DFT results

Formula	Symmetry	Theory	Result
CuRhLiSb	F-43m	r2SCAN+rVV10	formation energy -0.3 eV per atom
Cs2Se3	Cmc2_1	G₀W₀@r2SCAN	theoretical excess of the least direct gap over the band gap by G0W0, before the exciton 0.06 eV